DFT results

A Mn interstitial defect (Mn_i) in β-As2Te3 was studied in the study of a defect (r2SCAN+rVV10, against HSE06's band edges), where its formation energy of the interstitial with the Fermi level at midgap, referenced to the pure element equals -0.36 eV.